tetragonal BaLa₅S₈ [No. 82] by GGA-PBEsol -> unit cell volume 659.6 Å³, number of atoms in the cell 28, volume per atom 23.56 Å³
rhombohedral Li₅Ca₂Pu₃N₇ [No. 160] by r²SCAN -> unit cell volume (hexagonal axes, 51 atoms) 638.0 Å³
cubic Co₁₂Ni₁₀PtB₆ [No. 225] by r²SCAN -> conventional cell volume (Z = 4) 1136 Å³
monoclinic Li₃H₃As₂ [No. 6] by r2SCAN+D4 -> unit cell volume (8 atoms) 125.2 Å³
CaPd2P2 [I4/mmm] by PET-OMAD-S (machine-learned potential) -> unit-cell volume 162.8 Å³, number of formula units Z 2
rhombohedral TmLu₃Al₈ [No. 160] by r²SCAN -> unit cell volume (hexagonal axes, Z = 3) 689.4 Å³, volume per atom 19.15 Å³
Pr2CoGaO6 [R-3] by r2SCAN+U -> unit cell volume (hexagonal axes) 335.7 Å³, number of atoms in the cell 30, volume per atom 11.19 Å³
triclinic BaSi₇P₁₀ [No. 1] by r²SCAN -> cell volume V 372.2 Å³, number of formula units Z 1, volume per atom 20.68 Å³